DFT results

r2SCAN gives monoclinic Zr2Fe3Ni4 (C2/m) an incompressibility of 163 GPa.
HSE06 gives orthorhombic ordered Sr0.5Ca1.5Sn (011) (Pmc21) (top layer Sr, then CaSn, from the bulk band edges) a surface ionization potential (IP) of 2.74 eV.
r2SCAN+rVV10 predicts that monoclinic Ba6Si2HBr3 (C2/m) has a ΔE(VB1–VB2) of 0.23 eV.
PBEsol predicts that orthorhombic Ti3Sn (Cmcm) has an atomic volume of 17.3 A^3/atom.
r2SCAN+rVV10 gives monoclinic Zn2SnO3(CO3) (C2/m) a computed band gap of 2.64 eV.
HSE06 gives cubic Fr2NaAmI6 (Fm-3m) a computed E_g^dir of 1.80 eV.
BEEF-vdW predicts that Pt2AuZn3 (P4/mmm) (at 3 GPa) has a lowest zone-center optical phonon frequency (negative if imaginary) of 43.38 cm^-1.
r2SCAN+U predicts that tetragonal RbCeTa2O7 (P4/mmm) has an in-plane (ab) electron effective mass of 0.38 m_e.
HSE06 gives C49 zirconium disilicide (3 GPa) (remark: without LO-TO splitting) a highest phonon wavenumber at q = 0 (without LO–TO splitting) of 463 cm^-1.
r2SCAN gives orthorhombic La2Ni2In (Pbam) an average Bader volume per La atom of 22.9 Å³, an average Bader volume per Ni atom of 19.2 Å³ and an average Bader volume per In atom of 30.3 Å³.
WC gives tetragonal AuAg (P4/nmm) (remark: doubtful: it includes the strain energy of another functional's geometry) a formation energy from the elements of -0.01 eV/atom. Experimentally, Ag0.5Au0.5 (alloy, Fm-3m) has a formation enthalpy of -0.95 kcal/mol (solid solution).
r2SCAN with spin–orbit coupling predicts that rock-salt dysprosium monoantimonide (remark: The undoped crystal's own electrons and holes change the coefficient by 10 μV/K or more up to 10²¹ per cm³ at 300 K, up to 10²¹ at 600 K and up to 10²¹ at 900 K, and the second set's often at heavier doping and lower temperature too. Those values, of which some even have their sign reversed, hang on the overlap, and on giving electrons and holes the same relaxation time. r2SCAN can close a real gap. In the DFT code and without spin-orbit coupling, HSE06 gives these bands no gap) has an undoped conductivity σ divided by scattering time τ at 300 K of 110 ×10¹⁸ per Ω m s, an undoped conductivity σ divided by scattering time τ at 600 K of 110 ×10¹⁸ per Ω m s and an undoped conductivity σ divided by scattering time τ at 900 K of 120 ×10¹⁸ per Ω m s.
r2SCAN predicts that trigonal Rb2RhAgH6 (P-3m1) has an in-plane (ab) electron effective mass of 1.1 m_e and an electron effective mass m_e* along the c direction of 0.51 m_e.
r2SCAN predicts that orthorhombic YGa2Al (Cmcm) has an ε″ (interband, 3 eV) of 24 and an ε″ (interband, 5 eV) of 6.9.
perturbation theory (r2SCAN) predicts that tetragonal BaSnGeSbAs (P42) (temperature: 300, bands: hse06, carriers: electrons, doping: 19) has an electronic relative permittivity ε_el provided to AMSET of 14.0.
r2SCAN+U gives tetragonal Li2GeVO5 (P4/nmm) a band gap pressure coefficient of -6.2 meV/GPa, a computed slope of E_g versus the natural logarithm of volume of 0.61 eV, a computed dE_g^dir/d ln V of 0.37 eV, a log-log slope of magnetic moment versus volume of 0.18 and a B of 98.2 GPa.
r2SCAN with HSE06 band edges gives a sodium monovacancy in monoclinic Na2Ge3P3 (C2/m) (4i site, fractional coordinates 0.17, 0, 0.36, growth regime where this defect forms most readily) (remark: further charges may be stable) a ΔH_f (E_F = E_VBM + E_g/2) of 0.41 eV.
r2SCAN+rVV10 gives orthorhombic TaCoSe5 (Cmcm) ([100] axis strained by +2.25%, remaining dimensions unchanged) a DOS within ~0.4 eV of E_F of 0.611 states/eV per atom, an energy relative to the unstrained structure of 4.241 meV atom⁻¹ and a uniaxial stress (tension positive) of 2.837 GPa.
r2SCAN gives double perovskite Sr2YOsO6 a 1D u_rms(Sr) at 0 K of 0.042 Å, a 1D u_rms(Y) at 0 K of 0.033 Å, a 1D u_rms(Os) at 0 K of 0.025 Å and a 1D u_rms(O) at 0 K of 0.059 Å.
r2SCAN+rVV10 predicts that Fr2InGaCl6 (Fm-3m) has an average partial charge on francium by Bader partitioning of 0.89 e, an average partial charge on indium by Bader partitioning of 1.70 e, an average partial charge on gallium by Bader partitioning of 0.81 e and an average partial charge on chlorine by Bader partitioning of -0.72 e.
HSE06 predicts that hexagonal tungsten mononitride (P63mc) has a DOS within ~0.4 eV of E_F of 0.275 states/eV per atom.
r2SCAN+rVV10 gives TiC(100)/K2PdCl6(100) a d_min (film–substrate) of 2.66 Å and an interface dipole (ID) of -0.25 eV.
HSE06 gives rhombohedral CaMnF6 (R-3) (biaxially strained by +1.5% in the (0001) plane) a lowest zone-center optical phonon frequency (negative if imaginary) of 43.75 cm^-1.
r2SCAN+U predicts that Ac2MgFeO6 (C2/m) has a computed E_g^dir of 0.58 eV and a computed energy gap including spin-orbit interaction of 0.36 eV.